Simulation summary

- Al2Mg3Si3O12 (#230): r²SCAN+D3 (remark: without LO-TO splitting) highest zone-center phonon frequency 1077 cm-1
- CuAg2SiTe4 (#82): r²SCAN+rVV10 formation energy -0.07 eV/atom